Calculated properties

Crystal	Symmetry	Method	Result
CsScCdF6	P312	r²SCAN	lowest optical phonon frequency at Γ (imaginary shown as negative) 58.86 1/cm; mean high-frequency relative permittivity 2.034; isotropically averaged refractive index n(λ → ∞) 1.426; linear birefringence (e-ray index minus o-ray index) -0.047
TaNb2C	P6_3/mmc	MACE-MPA-0 (machine-learned potential)	lowest optical phonon frequency at Γ (imaginary shown as negative) -27.72 1/cm